Calculated properties

r2SCAN gives Sc2GeAs (space group R-3m) a Ge quadrupolar coupling constant C_Q (absolute value) of 62.9 MHz, a maximum germanium nuclear quadrupole resonance (NQR) frequency of 10.5 MHz, a principal EFG component V_zz at the As site of -0.13 ×10²¹ V/m², an EFG asymmetry parameter η at the As site of 0.00, an As quadrupolar coupling constant C_Q (absolute value) of 0.974 MHz and a maximum arsenic nuclear quadrupole resonance (NQR) frequency of 0.487 MHz.
r2SCAN+rVV10 predicts that TlAgHfSe₃ (thallium silver hafnium selenide) (space group P2₁/m, #11) has a Hf quadrupolar coupling constant C_Q (absolute value) of 760 MHz and a maximum hafnium nuclear quadrupole resonance (NQR) frequency of 156 MHz.
r2SCAN predicts that Ni₂ZnGa intermetallic (space group P4/mmm, #123) has a Zn quadrupolar coupling constant C_Q (absolute value) of 6.19 MHz, a maximum zinc nuclear quadrupole resonance (NQR) frequency of 1.86 MHz, a principal EFG component V_zz at the Ga site of -0.40 ×10²¹ V/m², an EFG asymmetry parameter η at the Ga site of 0.00, a Ga quadrupolar coupling constant C_Q (absolute value) of 1.67 MHz and a maximum gallium nuclear quadrupole resonance (NQR) frequency of 0.837 MHz.
r2SCAN+rVV10 predicts that CsMgPuS₃ (cesium magnesium plutonium sulfide) (space group Cmcm, #63) has a Mg quadrupolar coupling constant C_Q (absolute value) of 7.40 MHz and a maximum magnesium nuclear quadrupole resonance (NQR) frequency of 2.13 MHz.
r2SCAN+U+rVV10 gives K₂MnCrCl₆ (potassium manganese chromium chloride) (space group I4/m, #87) a Mn quadrupolar coupling constant C_Q (absolute value) of 21.6 MHz, a maximum manganese nuclear quadrupole resonance (NQR) frequency of 6.47 MHz, a principal EFG component V_zz at the Cr site of -6.15 ×10²¹ V/m², an EFG asymmetry parameter η at the Cr site of 0.00, a Cr quadrupolar coupling constant C_Q (absolute value) of 22.3 MHz and a maximum chromium nuclear quadrupole resonance (NQR) frequency of 11.2 MHz.
r2SCAN gives La2Co2P2N (space group C2/m) a Co quadrupolar coupling constant C_Q (absolute value) of 23.3 MHz, a maximum cobalt nuclear quadrupole resonance (NQR) frequency of 4.88 MHz, a principal EFG component V_zz at the P site of 1.15 ×10²¹ V/m², an EFG asymmetry parameter η at the P site of 0.13, a principal EFG component V_zz at the N site of 2.04 ×10²¹ V/m² and an EFG asymmetry parameter η at the N site of 0.28.
r2SCAN+rVV10 predicts that K₂NaMgBr₅ (potassium sodium magnesium bromide) (space group Cmc2₁, #36) has a Mg quadrupolar coupling constant C_Q (absolute value) of 3.12 MHz and a maximum magnesium nuclear quadrupole resonance (NQR) frequency of 0.925 MHz.
r2SCAN+U predicts that BiCu₂O₄ (bismuth copper oxide) (space group Fddd, #70) has a Cu quadrupolar coupling constant C_Q (absolute value) of 64.5 MHz, a maximum copper nuclear quadrupole resonance (NQR) frequency of 32.3 MHz, a principal EFG component V_zz at the O site of -6.06 ×10²¹ V/m², an EFG asymmetry parameter η at the O site of 0.88, an O quadrupolar coupling constant C_Q (absolute value) of 3.75 MHz and a maximum oxygen nuclear quadrupole resonance (NQR) frequency of 1.01 MHz.
r2SCAN predicts that Ba₂TiO₄ (barium titanium oxide) (space group I4/mmm, #139) has a Ti quadrupolar coupling constant C_Q (absolute value) of 23.7 MHz and a maximum titanium nuclear quadrupole resonance (NQR) frequency of 5.09 MHz.
r2SCAN gives CsNbO(P₂O₇) (space group P2₁/c, #14) a Nb quadrupolar coupling constant C_Q (absolute value) of 53.0 MHz and a maximum niobium nuclear quadrupole resonance (NQR) frequency of 8.82 MHz.
r2SCAN+rVV10 predicts that C₁₀H₁₀FNO₃S (space group P-1, #2) has a S quadrupolar coupling constant C_Q (absolute value) of 33.5 MHz, a maximum sulfur nuclear quadrupole resonance (NQR) frequency of 17.2 MHz, a principal EFG component V_zz at the F site of 27.7 ×10²¹ V/m² and an EFG asymmetry parameter η at the F site of 0.15.
r2SCAN predicts that schiavinatoite (NbBO₄) has a B quadrupolar coupling constant C_Q (absolute value) of 0.070 MHz, a maximum boron nuclear quadrupole resonance (NQR) frequency of 0.035 MHz, a principal EFG component V_zz at the O site of -6.40 ×10²¹ V/m², an EFG asymmetry parameter η at the O site of 0.89, an O quadrupolar coupling constant C_Q (absolute value) of 3.96 MHz and a maximum oxygen nuclear quadrupole resonance (NQR) frequency of 1.07 MHz.